Computed values

Task: estimate the r²SCAN+rVV10 result for BiSb3Se6 (P21/m) (at 300 K).
Answer: lattice contribution to the thermal conductivity 0.58 W/mK, κ_lat without phonon-isotope scattering 0.58 W/mK, κ_L at 100 nm grain size 0.54 W/mK, lattice thermal diffusivity (D_lat) 0.41 mm²/s, volumetric heat capacity at constant volume 1.42 MJ/(m³ K) and anharmonic phonon line width in % of frequency (heat-capacity-weighted average) 6.7

Q: What does r²SCAN+rVV10 give for ZrLa2Se5 (Pnma) (at 300 K)?
A: The lattice contribution to the thermal conductivity is 1.6 W/mK, the κ_lat without phonon-isotope scattering is 1.7 W/mK, the κ_L at 100 nm grain size is 1.3 W/mK, the lattice thermal diffusivity (D_lat) is 1.0 mm²/s, the volumetric heat capacity at constant volume is 1.60 MJ/(m³ K) and the anharmonic phonon line width in % of frequency (heat-capacity-weighted average) is 1.5.

Q: What does r2SCAN give for SrAlGeH (P3m1) (at 600 K)?
A: The lattice contribution to the thermal conductivity is 3.9 W/mK, the κ_lat without phonon-isotope scattering is 4.0 W/mK, the κ_L at 100 nm grain size is 3.2 W/mK, the lattice thermal diffusivity (D_lat) is 2.1 mm²/s and the volumetric heat capacity at constant volume is 1.90 MJ/(m³ K).

Task: estimate the r2SCAN result for GaMnCuSe3 (Cm) (at 300 K).
Answer: phononic part of the thermal conductivity for heat flow along the crystallographic a axis 5.0 W/mK, lattice contribution to the b-axis thermal conductivity 6.1 W/mK and c-axis lattice thermal conductivity 5.2 W/mK

Task: estimate the r2SCAN result for AgPtO2 (P2/m) (at 300 K).
Answer: phononic part of the thermal conductivity for heat flow along the crystallographic a axis 3.7 W/mK, lattice contribution to the b-axis thermal conductivity 18 W/mK and c-axis lattice thermal conductivity 7.1 W/mK

Q: What does r²SCAN+rVV10 give for KGdS2 (R-3m) (at 300 K)?
A: The lattice contribution to the thermal conductivity is 5.0 W/mK, the κ_lat without phonon-isotope scattering is 5.1 W/mK, the κ_L at 100 nm grain size is 3.5 W/mK, the lattice thermal diffusivity (D_lat) is 3.3 mm²/s, the volumetric heat capacity at constant volume is 1.49 MJ/(m³ K) and the anharmonic phonon line width in % of frequency (heat-capacity-weighted average) is 1.4.

Task: estimate the r²SCAN+rVV10 result for Mn2PtSe6 (C2/m) (at 300 K).
Answer: lattice contribution to the thermal conductivity 17 W/mK, κ_lat without phonon-isotope scattering 18 W/mK, κ_L at 100 nm grain size 8.9 W/mK, lattice thermal diffusivity (D_lat) 9.7 mm²/s, volumetric heat capacity at constant volume 1.77 MJ/(m³ K) and anharmonic phonon line width in % of frequency (heat-capacity-weighted average) 0.48

Q: What does r2SCAN give for strontium tellurite (P21/c) (at 300 K)?
A: The lattice contribution to the thermal conductivity is 2.0 W/mK, the κ_lat without phonon-isotope scattering is 2.0 W/mK, the κ_L at 100 nm grain size is 1.6 W/mK, the lattice thermal diffusivity (D_lat) is 1.0 mm²/s, the volumetric heat capacity at constant volume is 1.97 MJ/(m³ K) and the anharmonic phonon line width in % of frequency (heat-capacity-weighted average) is 3.4.

Q: What does r2SCAN give for HfScAgS4 (Imma) (at 300 K)?
A: The phononic part of the thermal conductivity for heat flow along the crystallographic a axis is 2.9 W/mK, the lattice contribution to the b-axis thermal conductivity is 2.6 W/mK and the c-axis lattice thermal conductivity is 2.3 W/mK.

Task: estimate the r2SCAN result for Cd2Si2As3P (C2) (at 600 K).
Answer: lattice contribution to the thermal conductivity 3.7 W/mK, κ_lat without phonon-isotope scattering 3.7 W/mK, κ_L at 100 nm grain size 1.7 W/mK, lattice thermal diffusivity (D_lat) 2.2 mm²/s, volumetric heat capacity at constant volume 1.73 MJ/(m³ K) and anharmonic phonon line width in % of frequency (heat-capacity-weighted average) 2.3

Task: estimate the r2SCAN result for In2BaSi3O10 (P21/m) (at 600 K).
Answer: phononic part of the thermal conductivity for heat flow along the crystallographic a axis 2.1 W/mK, lattice contribution to the b-axis thermal conductivity 1.9 W/mK and c-axis lattice thermal conductivity 2.4 W/mK

Q: What does r2SCAN give for magnesium molybdate (Cmcm) (at 600 K)?
A: The phononic part of the thermal conductivity for heat flow along the crystallographic a axis is 4.7 W/mK, the lattice contribution to the b-axis thermal conductivity is 3.6 W/mK and the c-axis lattice thermal conductivity is 3.4 W/mK.

Task: estimate the r2SCAN result for Ca3SbN (Pm-3m) (at 600 K).
Answer: lattice contribution to the thermal conductivity 3.1 W/mK, κ_lat without phonon-isotope scattering 3.2 W/mK, κ_L at 100 nm grain size 2.6 W/mK, lattice thermal diffusivity (D_lat) 1.8 mm²/s, volumetric heat capacity at constant volume 1.77 MJ/(m³ K) and anharmonic phonon line width in % of frequency (heat-capacity-weighted average) 4.1

Task: estimate the r2SCAN result for orthorhombic SrSnO3 (Pnma) (at 600 K).
Answer: phononic part of the thermal conductivity for heat flow along the crystallographic a axis 2.7 W/mK, lattice contribution to the b-axis thermal conductivity 2.7 W/mK and c-axis lattice thermal conductivity 2.6 W/mK

Q: What does r2SCAN give for Li2MnSnS4 (Pna21) (at 300 K)?
A: The lattice contribution to the thermal conductivity is 5.8 W/mK, the κ_lat without phonon-isotope scattering is 6.0 W/mK, the κ_L at 100 nm grain size is 3.0 W/mK, the lattice thermal diffusivity (D_lat) is 3.5 mm²/s, the volumetric heat capacity at constant volume is 1.66 MJ/(m³ K) and the anharmonic phonon line width in % of frequency (heat-capacity-weighted average) is 1.2.

Task: estimate the r2SCAN result for α-beryllium sulfate (at 300 K).
Answer: phononic part of the thermal conductivity for heat flow along the crystallographic a axis 18 W/mK, lattice contribution to the b-axis thermal conductivity 18 W/mK and c-axis lattice thermal conductivity 14 W/mK

Q: What does r²SCAN+U give for Na3Co2SbO6 (C2/m) (at 300 K)?
A: The phononic part of the thermal conductivity for heat flow along the crystallographic a axis is 8.8 W/mK, the lattice contribution to the b-axis thermal conductivity is 7.9 W/mK and the c-axis lattice thermal conductivity is 5.7 W/mK.

Task: estimate the r2SCAN result for GaInZn3O6 (R3m) (at 600 K).
Answer: lattice contribution to the thermal conductivity 10 W/mK, κ_lat without phonon-isotope scattering 10 W/mK, κ_L at 100 nm grain size 6.3 W/mK, lattice thermal diffusivity (D_lat) 3.1 mm²/s, volumetric heat capacity at constant volume 3.30 MJ/(m³ K) and anharmonic phonon line width in % of frequency (heat-capacity-weighted average) 2.9

Q: What does r2SCAN give for TmPO4 (I41/amd) (at 300 K)?
A: The lattice contribution to the thermal conductivity is 16 W/mK, the κ_lat without phonon-isotope scattering is 16 W/mK, the κ_L at 100 nm grain size is 8.7 W/mK, the lattice thermal diffusivity (D_lat) is 6.8 mm²/s, the volumetric heat capacity at constant volume is 2.38 MJ/(m³ K) and the anharmonic phonon line width in % of frequency (heat-capacity-weighted average) is 1.1.

Q: What does r²SCAN+U give for La2ZnFeO6 (R-3) (at 300 K)?
A: The lattice contribution to the thermal conductivity is 1.8 W/mK, the κ_lat without phonon-isotope scattering is 1.8 W/mK, the κ_L at 100 nm grain size is 1.8 W/mK, the lattice thermal diffusivity (D_lat) is 0.63 mm²/s, the volumetric heat capacity at constant volume is 2.90 MJ/(m³ K) and the anharmonic phonon line width in % of frequency (heat-capacity-weighted average) is 7.1.

Task: estimate the r²SCAN+rVV10 result for Nb2Cs5S4Br9 (Immm) (at 300 K).
Answer: lattice contribution to the thermal conductivity 0.50 W/mK, κ_lat without phonon-isotope scattering 0.50 W/mK, κ_L at 100 nm grain size 0.44 W/mK, lattice thermal diffusivity (D_lat) 0.43 mm²/s, volumetric heat capacity at constant volume 1.17 MJ/(m³ K) and anharmonic phonon line width in % of frequency (heat-capacity-weighted average) 4.0

Task: estimate the r²SCAN+rVV10 result for VLiRb2S4 (Fddd) (at 300 K).
Answer: phononic part of the thermal conductivity for heat flow along the crystallographic a axis 0.79 W/mK, lattice contribution to the b-axis thermal conductivity 0.46 W/mK and c-axis lattice thermal conductivity 0.42 W/mK

Q: What does r²SCAN+rVV10 give for CdZn3Se4 (P-4m2) (at 300 K)?
A: The phononic part of the thermal conductivity for heat flow along the crystallographic a axis is 8.1 W/mK, the lattice contribution to the b-axis thermal conductivity is 8.1 W/mK and the c-axis lattice thermal conductivity is 5.8 W/mK.

Task: estimate the r²SCAN+rVV10 result for ScBi3S6 (R-3) (at 300 K).
Answer: lattice contribution to the thermal conductivity 1.3 W/mK, κ_lat without phonon-isotope scattering 1.3 W/mK, κ_L at 100 nm grain size 1.0 W/mK, lattice thermal diffusivity (D_lat) 0.90 mm²/s, volumetric heat capacity at constant volume 1.49 MJ/(m³ K) and anharmonic phonon line width in % of frequency (heat-capacity-weighted average) 5.4

Task: estimate the r2SCAN result for sulvanite-type copper tantalum selenide (at 600 K).
Answer: lattice contribution to the thermal conductivity 2.6 W/mK, κ_lat without phonon-isotope scattering 2.6 W/mK, κ_L at 100 nm grain size 1.6 W/mK, lattice thermal diffusivity (D_lat) 1.5 mm²/s, volumetric heat capacity at constant volume 1.79 MJ/(m³ K) and anharmonic phonon line width in % of frequency (heat-capacity-weighted average) 5.5

Q: What does r²SCAN+rVV10 give for germanium monosulfide (P63mc) (at 300 K)?
A: The phononic part of the thermal conductivity for heat flow along the crystallographic a axis is 6.3 W/mK, the lattice contribution to the b-axis thermal conductivity is 6.3 W/mK and the c-axis lattice thermal conductivity is 1.4 W/mK.
Experiment gives GeS (Pnma) a thermal conductivity of 2 W/(m K) (single crystal, 298 K, approximate).

Q: What does r2SCAN give for Cr3AlZn2Se8 (R-3m) (at 600 K)?
A: The lattice contribution to the thermal conductivity is 5.4 W/mK, the κ_lat without phonon-isotope scattering is 5.5 W/mK, the κ_L at 100 nm grain size is 3.3 W/mK, the lattice thermal diffusivity (D_lat) is 2.8 mm²/s, the volumetric heat capacity at constant volume is 1.94 MJ/(m³ K) and the anharmonic phonon line width in % of frequency (heat-capacity-weighted average) is 2.0.

Task: estimate the r2SCAN result for Gd2VO4(AsO4) (I-4m2) (at 600 K).
Answer: phononic part of the thermal conductivity for heat flow along the crystallographic a axis 3.9 W/mK, lattice contribution to the b-axis thermal conductivity 3.9 W/mK and c-axis lattice thermal conductivity 4.8 W/mK

Task: estimate the r²SCAN+U result for IrNi2CuO6 (R3) (at 600 K) (remark: metallic, and in good metals electrons carry most of the heat; the lattice part leaves out scattering by electrons, so may be too high).
Answer: lattice contribution to the thermal conductivity 4.2 W/mK, κ_lat without phonon-isotope scattering 4.2 W/mK, κ_L at 100 nm grain size 3.2 W/mK, lattice thermal diffusivity (D_lat) 1.1 mm²/s, volumetric heat capacity at constant volume 3.86 MJ/(m³ K) and anharmonic phonon line width in % of frequency (heat-capacity-weighted average) 3.6

Task: estimate the r²SCAN+rVV10 result for CrTeS (P3m1) (at 600 K) (remark: metallic, and in good metals electrons carry most of the heat; the lattice part leaves out scattering by electrons, so may be too high).
Answer: lattice contribution to the thermal conductivity 2.3 W/mK, κ_lat without phonon-isotope scattering 2.3 W/mK, κ_L at 100 nm grain size 1.9 W/mK, lattice thermal diffusivity (D_lat) 1.3 mm²/s, volumetric heat capacity at constant volume 1.84 MJ/(m³ K) and anharmonic phonon line width in % of frequency (heat-capacity-weighted average) 4.4

Q: What does r²SCAN+rVV10 give for Y3BiS6 (R-3) (at 600 K)?
A: The lattice contribution to the thermal conductivity is 1.7 W/mK, the κ_lat without phonon-isotope scattering is 1.7 W/mK, the κ_L at 100 nm grain size is 1.2 W/mK, the lattice thermal diffusivity (D_lat) is 1.1 mm²/s, the volumetric heat capacity at constant volume is 1.56 MJ/(m³ K) and the anharmonic phonon line width in % of frequency (heat-capacity-weighted average) is 3.9.

Q: What does r2SCAN give for NaYO2 (C2/c) (at 600 K)?
A: The lattice contribution to the thermal conductivity is 2.7 W/mK, the κ_lat without phonon-isotope scattering is 2.7 W/mK, the κ_L at 100 nm grain size is 2.3 W/mK, the lattice thermal diffusivity (D_lat) is 0.94 mm²/s, the volumetric heat capacity at constant volume is 2.91 MJ/(m³ K) and the anharmonic phonon line width in % of frequency (heat-capacity-weighted average) is 5.8.